Computed values

compound; symmetry; method; magnetic moment [Bohr magnetons per atom]
Cs2Ni2US4; C2/m, No. 12; r²SCAN; 0.0
HfTa2VO8; C222, No. 21; SCAN; 0.2
MnCoAs2; Pnnm, No. 58; r²SCAN; 1.1
CaMnRuAs2; I-4m2, No. 119; r²SCAN; 0.0